{"compound": "Cu₃SeS₂", "space_group": "Imm2", "system": "start: r²SCAN", "method": "G0W0@r2SCAN", "hot-hole lifetime at 2 eV (G0W0) [fs]": 2.2, "inelastic mean free path (IMFP) of 2 eV holes from G₀W₀ [nm]": 0.5, "G0W0 electron inelastic mean free path at 5 eV [nm]": 4.5}